When LiBeBO3 (space group P-1, #2) is calculated with DFT-r2SCAN, the vibrational contribution to the entropy at 50 K is 1.8 J/(mol K), the vibrational contribution to the entropy at 100 K is 9.6 J/(mol K), the vibrational contribution to the entropy at 200 K is 35.4 J/(mol K), the vibrational contribution to the entropy at 298 K is 63.6 J/(mol K), the vibrational contribution to the entropy at 600 K is 136.8 J/(mol K) and the vibrational contribution to the entropy at 1000 K is 204.0 J/(mol K).